DFT results

Formula, Symmetry, System, Method, Remark, Result
Cu3PSe2S2, Pmn21, Ni on Cu's site, "r²SCAN, against HSE06's band edges", -, "min(ET − EV, EC − ET) for the deepest defect level 0.39 eV; dopant acceptor level above the VBM 1.18 eV"
CuZn2AlTe4, I-42m, Li(Zn), a hydrogen-like model (on r²SCAN+rVV10's band mass), a hydrogen-like estimate, "min(ET − EV, EC − ET) for the deepest defect level 0.05 eV; defect acceptor level above the valence band edge 0.05 eV"